## hexagonal Ag3Sn (P-6m2)
SevenNet-l3i5 (machine-learned potential) results
unit cell volume: 81.20 Å³
number of atoms in the cell: 4

## trigonal Sn2SSe3 (P-3m1)
rVV10 results
conventional cell volume: 314.4 Å³
number of formula units Z: 2

## orthorhombic AgAlTeSe (I2_12_12_1)
PET-MAD-S 1.6+D3(BJ) (machine-learned potential) results
unit cell volume: 432.6 Å³
number of atoms in the cell: 16

## MgC2 (C2/m)
r2SCAN results
cell volume V: 145.4 Å³
number of atoms in the cell: 12
volume per atom: 12.11 Å³

## orthorhombic bismuth phosphate (Cmcm)
MACE-MPA-0 (machine-learned potential) results
volume of the conventional unit cell (24 atoms): 332.1 Å³
volume per atom: 13.84 Å³

## K2InScI6 (R3)
r2SCAN results
unit cell volume (hexagonal axes, 30 atoms): 1343 Å³

## orthorhombic EuAl (Pmmn)
r2SCAN results
unit cell volume: 534.2 Å³
number of formula units Z: 10

## tetragonal RuNiSi2 (P4/mmm)
PBE results
cell volume V: 48.11 Å³
number of atoms in the cell: 4
volume per atom: 12.03 Å³

## monoclinic CoPtIr2Ge2Si6 (Pm)
HSE06 results
conventional cell volume (Z = 1): 181.1 Å³

## orthorhombic calcium stannate
r²SCAN+D3 results
unit cell volume: 245.0 Å³
number of atoms in the cell: 20

## tetragonal Sr3Ag10S2F4 (I4/mmm)
r2SCAN results
unit cell volume (Z = 2): 676.0 Å³

## rhombohedral CuNiSi4 (R-3m)
HSE06 results
cell volume (hexagonal axes, 18 atoms): 250.7 Å³

## cubic Sc2Ni6B (Fm-3m)
r2SCAN results
unit cell volume (Z = 4): 423.7 Å³

## orthorhombic Pd8Ga2Al (Immm)
r2SCAN results
conventional cell volume (Z = 2): 328.5 Å³

## SrLaYBiSe6 (P21/c)
r2SCAN results
unit cell volume: 1112 Å³
number of formula units Z: 4

## ThCl4 (I41/amd)
r²SCAN+rVV10 results
volume of the unit cell: 540.4 Å³
number of atoms in the cell: 20

## cubic K2PbClF6 (Fm-3m)
LDA results
unit cell volume (40 atoms): 764.6 Å³

## rhombohedral barium titanate (R-3)
HSE06 results
cell volume (hexagonal axes, Z = 6): 430.2 Å³

## orthorhombic Na2AgAs (Cmcm)
r²SCAN+rVV10 results
conventional cell volume: 356.5 Å³
number of atoms in the cell: 16

## Mn2Co3IrSi2 (P-4m2)
r2SCAN results
unit cell volume (8 atoms): 93.04 Å³

## hexagonal PaCo2Zn (P6_3/mmc)
r2SCAN results
volume of the unit cell (Z = 2): 124.2 Å³

## tetragonal NbRh4Pt4 (I4/mmm)
r2SCAN results
conventional cell volume: 265.3 Å³
number of formula units Z: 2

## tetragonal ordered Cd0.8Hg0.2Se0.2Te0.8 (I-4)
HSE06 results
cell volume (20 atoms): 679.5 Å³

## trigonal scandium tellurate (P321)
r²SCAN+rVV10 results
volume of the conventional unit cell (27 atoms): 317.2 Å³